First-principles data

r2SCAN predicts that Sn7Ge4C (P3m1) has a volume of the conventional unit cell (12 atoms) of 338.3 Å³ and a volume per atom of 28.19 Å³.
LDA predicts that AlP₃N₄ (Pmm2) has a volume of the conventional unit cell of 88.79 Å³ and a number of formula units Z of 1.